CuGa4Pd2Sr [No. 166]; DFT (r2SCAN); number of electrons in occupied 4d states per Pd atom 9.3; E_F-referenced center of mass of the occupied Pd 4d partial DOS -3.71 eV; number of electrons in occupied 3d states per Cu atom 9.7; E_F-referenced center of mass of the occupied Cu 3d partial DOS -3.67 eV; number of electrons in occupied 4s states per Ga atom 1.2; E_F-referenced center of mass of the occupied Ga 4s partial DOS -6.53 eV
Au2BaIn2Sr [No. 164]; DFT (r2SCAN); number of electrons in occupied 5p states per In atom 2.7; E_F-referenced center of mass of the occupied In 5p partial DOS -1.89 eV
Bi2O6RhZn [No. 146]; DFT (r2SCAN); number of electrons in occupied 4d states per Rh atom 7.1; E_F-referenced center of mass of the occupied Rh 4d partial DOS -2.99 eV; number of electrons in occupied 2p states per O atom 5.0; E_F-referenced center of mass of the occupied O 2p partial DOS -3.74 eV
Ba2O6TeZn [No. 166]; DFT (r2SCAN); number of electrons in occupied 5p states per Te atom 1.2; centroid of the occupied Te 5p PDOS (E_VBM = 0) -5.14 eV; number of electrons in occupied 2p states per O atom 5.2; centroid of the occupied O 2p PDOS (E_VBM = 0) -2.03 eV
Ga6LaY [No. 123]; DFT (r2SCAN); number of electrons in occupied 4s states per Ga atom 1.2; E_F-referenced center of mass of the occupied Ga 4s partial DOS -5.76 eV; number of electrons in occupied 4p states per Ga atom 1.8; E_F-referenced center of mass of the occupied Ga 4p partial DOS -2.91 eV
O8P2SrV [No. 12]; r2SCAN+U; number of electrons in occupied 3d states per V atom 2.9; centroid of the occupied V 3d PDOS (E_VBM = 0) -3.42 eV; number of electrons in occupied 3p states per P atom 1.0; centroid of the occupied P 3p PDOS (E_VBM = 0) -5.65 eV; number of electrons in occupied 2p states per O atom 5.0; centroid of the occupied O 2p PDOS (E_VBM = 0) -3.45 eV
CsRbSiTe2Se [C2/m]; r2SCAN+rVV10; number of electrons in occupied 5p states per Cs atom 6.0; centroid of the occupied Cs 5p PDOS (E_VBM = 0) -8.17 eV; number of electrons in occupied 4p states per Rb atom 6.0; centroid of the occupied Rb 4p PDOS (E_VBM = 0) -10.82 eV; number of electrons in occupied 3p states per Si atom 2.4; number of electrons in occupied 5s states per Te atom 1.8
PtTa8 [No. 69]; DFT (r2SCAN); number of electrons in occupied 5d states per Ta atom 4.0; E_F-referenced center of mass of the occupied Ta 5d partial DOS -1.98 eV; number of electrons in occupied 5d states per Pt atom 8.7; E_F-referenced center of mass of the occupied Pt 5d partial DOS -4.56 eV
C2H3KN8O2 [No. 2]; r2SCAN+rVV10; number of electrons in occupied 2p states per N atom 3.3; centroid of the occupied N 2p PDOS (E_VBM = 0) -4.50 eV; number of electrons in occupied 1s states per H atom 0.5; centroid of the occupied H 1s PDOS (E_VBM = 0) -8.03 eV
CsReCl2F6 [P21/c]; DFT (r2SCAN); number of electrons in occupied 2p states per F atom 5.5; centroid of the occupied F 2p PDOS (E_VBM = 0) -5.06 eV
Li2Sb2Th [No. 164]; r2SCAN+rVV10; number of electrons in occupied 6d states per Th atom 2.5; number of electrons in occupied 5f states per Th atom 0.5; centroid of the occupied Th 5f PDOS (E_VBM = 0) -0.96 eV; number of electrons in occupied 5s states per Sb atom 1.6; centroid of the occupied Sb 5s PDOS (E_VBM = 0) -8.48 eV; number of electrons in occupied 5p states per Sb atom 4.1
C14H12BNO8 [No. 2]; r2SCAN+rVV10; number of electrons in occupied 2p states per C atom 2.6; centroid of the occupied C 2p PDOS (E_VBM = 0) -4.51 eV; number of electrons in occupied 1s states per H atom 0.6; centroid of the occupied H 1s PDOS (E_VBM = 0) -5.97 eV; number of electrons in occupied 2p states per B atom 1.3; centroid of the occupied B 2p PDOS (E_VBM = 0) -4.19 eV
F8Ge2Np [No. 12]; r2SCAN+rVV10; number of electrons in occupied 4p states per Ge atom 1.0; centroid of the occupied Ge 4p PDOS (E_VBM = 0) -3.68 eV; number of electrons in occupied 2p states per F atom 5.5; centroid of the occupied F 2p PDOS (E_VBM = 0) -4.24 eV
Ba2FeO6Pd [No. 225]; r2SCAN+U; number of electrons in occupied 2p states per O atom 5.1; centroid of the occupied O 2p PDOS (E_VBM = 0) -2.03 eV
Hf3In2S6 [No. 12]; DFT (r2SCAN); number of electrons in occupied 5s states per In atom 1.6; E_F-referenced center of mass of the occupied In 5s partial DOS -4.45 eV; number of electrons in occupied 5p states per In atom 1.3; number of electrons in occupied 5d states per Hf atom 2.7; number of electrons in occupied 3p states per S atom 4.6; E_F-referenced center of mass of the occupied S 3p partial DOS -4.31 eV
Cu2IrK2O6 [No. 166]; r2SCAN+U; number of electrons in occupied 2p states per O atom 4.9; E_F-referenced center of mass of the occupied O 2p partial DOS -3.46 eV